First-principles data

r2SCAN gives LaAu9Bi2 [R-3m] a 11 component of the elastic stiffness tensor in Voigt notation of 147 GPa, a 12 component of the elastic stiffness tensor in Voigt notation of 96.9 GPa, a 13 component of the elastic stiffness tensor in Voigt notation of 94.6 GPa, a 33 component of the elastic stiffness tensor in Voigt notation of 145 GPa, a 44 component of the elastic stiffness tensor in Voigt notation of 15.4 GPa and a 14 component of the elastic stiffness tensor in Voigt notation of 4.6 GPa.

r2SCAN predicts that HfTiSbAs [P-3m1] has a 11 component of the elastic stiffness tensor in Voigt notation of 169 GPa, a 12 component of the elastic stiffness tensor in Voigt notation of 78.7 GPa, a 13 component of the elastic stiffness tensor in Voigt notation of 90.3 GPa, a 33 component of the elastic stiffness tensor in Voigt notation of 186 GPa, a 44 component of the elastic stiffness tensor in Voigt notation of 109 GPa and a 14 component of the elastic stiffness tensor in Voigt notation of -6.2 GPa.